HSE06+D3 predicts that Zn4TeSe2S (space group I-42m, No. 121) has a unit cell volume of 361.8 Å³ and a number of formula units Z of 2.
r²SCAN gives YPo (space group Fm-3m) a unit cell volume (8 atoms) of 254.4 Å³.